At the r2SCAN meta-GGA level, trigonal LiIrTe2 (space group P-3m1) shows a volume of the conventional unit cell (Z = 1) of 87.83 Å³. According to vdW-DF2, SnReS3Se (space group P3m1) has a volume of the conventional unit cell of 143.1 Å³ and a number of atoms in the cell of 6. At the r2SCAN meta-GGA level, rhombohedral Cs2BiReO6 (space group R3m) shows a volume of the conventional unit cell (hexagonal axes) of 518.1 Å³ and a number of atoms in the cell of 30. At the DFT-LDA level, hexagonal SrIn2As2 (space group P6_3/mmc) shows a volume of the conventional unit cell of 272.8 Å³ and a number of formula units Z of 2. At the r2SCAN meta-GGA level, cubic Ir2FeAl (space group Fm-3m) shows a volume of the conventional unit cell of 216.5 Å³, a number of formula units Z of 4 and a volume per atom of 13.53 Å³. According to SevenNet-0 (machine-learned potential), cubic CaPtSi (space group P2_13) has a volume of the conventional unit cell of 260.6 Å³ and a number of formula units Z of 4. At the MACE-MPA-0 (machine-learned potential) level, rhombohedral V5CN4 (space group R-3m) shows a volume of the conventional unit cell (hexagonal axes, Z = 3) of 258.8 Å³. At the DFT-LDA level, 4Hb-TaSe2 shows a volume of the conventional unit cell of 245.4 Å³ and a number of atoms in the cell of 12. At the PET-OMAD-S (machine-learned potential) level, trigonal CdZn2Se3 (space group P3m1) shows a volume of the conventional unit cell (Z = 1) of 145.3 Å³ and a volume per atom of 24.22 Å³. According to DFT (PBEsol), monoclinic Cu2Al2S3Te (space group C2) has a volume of the conventional unit cell (16 atoms) of 319.3 Å³. At the r2SCAN+D4 level, CuAu-ordered InGaSb2 (space group P-4m2) shows a volume of the conventional unit cell (4 atoms) of 126.3 Å³ and a volume per atom of 31.57 Å³. At the TM level, trigonal GaBP2 (space group P3m1) shows a volume of the conventional unit cell of 124.0 Å³ and a number of formula units Z of 2. According to MS2, ScGa3Al2 (space group P-3m1) has a volume of the conventional unit cell of 103.5 Å³ and a number of atoms in the cell of 6. At the DFT (PBEsol) level, Ba2YNbO6 (space group Fm-3m) shows a volume of the conventional unit cell of 595.9 Å³, a number of formula units Z of 4 and a volume per atom of 14.90 Å³. According to r2SCAN meta-GGA, hexagonal CuAl (space group P6/mmm) has a volume of the conventional unit cell (6 atoms) of 89.28 Å³ and a volume per atom of 14.88 Å³. At the PET-OMat-S (machine-learned potential) level, L10 TiGa (space group P4/mmm) shows a volume of the conventional unit cell (Z = 1) of 31.51 Å³ and a volume per atom of 15.75 Å³. At the DFT-LDA level, hexagonal LaPd6Si4 (space group P-6m2) shows a volume of the conventional unit cell of 166.2 Å³ and a number of atoms in the cell of 11. According to SG4, orthorhombic Cd2SnSiP4 (space group Ama2) has a volume of the conventional unit cell of 732.3 Å³, a number of atoms in the cell of 32 and a volume per atom of 22.88 Å³. At the PET-OMat-S (machine-learned potential) level, tetragonal Hf2Fe2Ir2TlGa (space group P-4m2) shows a volume of the conventional unit cell of 252.5 Å³, a number of atoms in the cell of 16 and a volume per atom of 15.78 Å³. At the r2SCAN meta-GGA level, tetragonal RaC4O4 (space group I4_1/a) shows a volume of the conventional unit cell (36 atoms) of 510.8 Å³. At the PET-OMat-S+D3(BJ) (machine-learned potential) level, C2Cl4S2 (space group P21/c) shows a volume of the conventional unit cell of 357.4 Å³ and a number of formula units Z of 2. According to rVV10, InSbSTe2 (space group Pm) has a volume of the conventional unit cell of 301.2 Å³ and a number of formula units Z of 2. At the PET-OMat-S (machine-learned potential) level, tetragonal CaAuP (space group I-4m2) shows a volume of the conventional unit cell (12 atoms) of 259.8 Å³. At the r2SCAN meta-GGA level, rhombohedral Mg2SeS (space group R-3m) shows a volume of the conventional unit cell (hexagonal axes) of 228.4 Å³, a number of atoms in the cell of 12 and a volume per atom of 19.03 Å³. According to HSE06 hybrid DFT, tetragonal AgCuAsO4 (space group I-4) (remark: doubtful: it relaxed to a cell whose proportions differ from the given one's by over 8%) has a volume of the conventional unit cell (14 atoms) of 202.7 Å³. At the DFT (PBEsol) level, BaCu2Se2 (space group Pnma) shows a volume of the conventional unit cell of 414.9 Å³, a number of atoms in the cell of 20 and a volume per atom of 20.75 Å³. According to DFT (PBE), monoclinic Zn4N2ICl (space group P2_1) has a volume of the conventional unit cell of 312.2 Å³ and a number of formula units Z of 2. According to DFT-LDA, rhombohedral BaAl2HfO6 (space group R32) has a volume of the conventional unit cell (hexagonal axes, 30 atoms) of 312.1 Å³. At the DFT (PBEsol) level, orthorhombic Ru2RhNi (space group Pmmm) shows a volume of the conventional unit cell of 50.87 Å³, a number of formula units Z of 1 and a volume per atom of 12.72 Å³. According to HSE06 hybrid DFT, monoclinic Na3ZnF6 (space group C2/m) has a volume of the conventional unit cell of 258.5 Å³, a number of formula units Z of 2 and a volume per atom of 12.92 Å³. At the r2SCAN meta-GGA level, Ag6Zn6In (space group Immm) shows a volume of the conventional unit cell (26 atoms) of 426.4 Å³. According to LAK, orthorhombic In3BP2As2 (space group Pmm2) has a volume of the conventional unit cell of 190.8 Å³, a number of formula units Z of 1 and a volume per atom of 23.85 Å³.